Calculated properties

formula & symmetry & case & method & remark & work function Φ [eV] \\
\hline
Ho3TlN (holmium thallium nitride) & Pm-3m, #221 & (211) surface & DFT-r2SCAN & - & 2.94 \\
(101) Pr$_{2}$Ni$_{2}$Sn surface & Immm & outermost layer Sn, subsurface Pr & DFT-r2SCAN & - & 4.00 \\
(001) ScMnSi$_{2}$ surface & Pbam & outermost layer 4 Si, subsurface 2 Si & DFT-r2SCAN & - & 4.91 \\
(001) orthorhombic CaNbO$_{3}$ surface & - & - & DFT-r2SCAN & - & 2.81 \\
(100) Y$_{12}$Ni$_{6}$Pb surface & Im$\bar{3}$ & without spin polarization & DFT-PBEsol & - & 3.14 \\
NbIr & - & thin film exposing the (101) face, ~9 Å thick, outermost Nb replaced by Mn & DFT-HSE06 & - & 4.33 \\
ScPd & Pm-3m & (111) surface & DFT-r2SCAN & - & 3.42 \\
ScPd2 & I4/mmm & (001) surface & DFT-r2SCAN & - & 4.29 \\
CoNi2Al2 & I4/mmm & (001) surface, 7.2 Å film & DFT (LDA) & - & 5.10 \\
(100) ScCuGe surface & F$\bar{4}$3m & - & DFT-r2SCAN & - & 3.71 \\
Ni3GaTe2 & - & sheet, two layers, parallel, Te over Te & r2SCAN+rVV10 & - & 4.41 \\
(001) Ba$_{12}$Pd$_{5}$Au surface & C2/m & outermost layer 3 Ba, subsurface 3 Pd & r2SCAN+rVV10 & - & 2.50 \\
(001) AuBiTe surface & P2$_{1}$3 & t$_{film}$ = 13.8 Å & DFT-r2SCAN & - & 4.33 \\
(001) NbAgZn surface & Cmme & - & DFT-r2SCAN & - & 4.02 \\
(001) La$_{2}$AuGaAl$_{6}$ surface & P4mm & outermost layer half a plane of La, subsurface Al & DFT-r2SCAN & - & 3.05 \\
Sr2FeMoO6 & Fm-3m & (100) surface, ending in Sr2O2 over FeMoO4 & DFT-r2SCAN & - & 1.94 \\
(111) TaOs$_{3}$ surface & Pm$\bar{3}$m & - & DFT-r2SCAN & - & 5.00 \\
(112) Sr$_{2}$Cu$_{3}$O$_{4}$Cl$_{2}$ surface & I4/mmm & outermost layer Cu$_{2}$O$_{2}$, subsurface Sr & DFT-r2SCAN & - & 4.41 \\
(101) ScNiCuSi$_{2}$ surface & I$\bar{4}$m2 & outermost layer half a plane of Sc, subsurface Ni & DFT-r2SCAN & - & 3.77 \\
(100) Sc$_{5}$WRu$_{6}$ surface & Cmmm & outermost layer Sc$_{5}$WRu$_{6}$, subsurface Sc$_{5}$WRu$_{6}$ & DFT-r2SCAN & - & 4.08 \\
(001) Fe$_{4}$B$_{3}$ surface & C2/c & t$_{film}$ = 11.1 Å & DFT-r2SCAN & doubtful & 4.54 \\
Sc$_{3}$Ir$_{2}$Ga$_{4}$ & - & thin film exposing the (001) face, ~14 Å thick, indexed on the ordered crystal's axes, outermost Ga replaced by Al & DFT-PBEsol & - & 4.27 \\
(100) BaAuAl$_{2}$Ge surface & I4mm & t$_{film}$ = 13.3 Å & DFT-HSE06 & - & 3.43 \\
(10$\bar{1}$0) HfAuGa surface & P$\bar{6}$m2 & outermost layer Au, subsurface Hf & DFT-r2SCAN & - & 5.15 \\
LaIr2Al9 & P6/mmm & (20-21) surface & DFT-r2SCAN & - & 4.30 \\
(110) Au$_{3}$Ag$_{7}$ surface & C2/m & t$_{film}$ = 7.8 Å & r2SCAN+SOC & - & 4.27 \\
(001) LuCu$_{2}$Si$_{2}$ surface & I4/mmm & outermost layer half a plane of Lu, subsurface Si & DFT-r2SCAN & - & 3.55 \\
(110) Ag$_{8}$In surface & I4/mmm & outermost layer 3 Ag, subsurface 3 Ag & DFT-r2SCAN & - & 4.11 \\
(10$\bar{1}$0) Mg$_{3}$Rh$_{2}$NiIn$_{3}$ surface & P$\bar{6}$2m & t$_{film}$ = 13.1 Å & DFT-HSE06 & - & 4.08 \\
(10$\bar{1}$1) Ti$_{2}$CS MAX phase surface & - & outermost layer S, subsurface Ti and C & DFT-r2SCAN & - & 4.15 \\
SrRh2F11 & I4/mcm & (112) surface, ending in F over 2 F, 2 F and Rh & DFT-r2SCAN & - & 7.97 \\
(0001) beta-Nb$_{2}$C surface & - & outermost layer half a plane of C, subsurface 3 Nb & DFT-r2SCAN & - & 4.74 \\